Simulation summary

| crystal | space group | theory | result |
|---|---|---|---|
| PbGeAs2 | I-42d | r2SCAN | unit cell volume (16 atoms) 424.3 Å³ |
| Be4Se3S | P63mc | HSE06 | conventional cell volume (32 atoms) 522.6 Å³; volume per atom 16.33 Å³ |
| Hf3TiCN3 | P3m1 | PET-OMat-S (machine-learned potential) | unit cell volume 91.57 Å³; number of formula units Z 1 |
| Y2AlGa3N6 | P1 | PBEsol | volume of the unit cell (12 atoms) 154.9 Å³; volume per atom 12.91 Å³ |